compound; symmetry; functional; energy of Mn²⁺'s emission from r2SCAN+U [eV]
rock-salt CaO; -; r2SCAN+U, scaled to measurement; 2.02
CaSi(BO3)2; R-3; r2SCAN+U, scaled to measurement; 2.34
NaMgBO3; C2/c, #15; r2SCAN+U, scaled to measurement; 1.75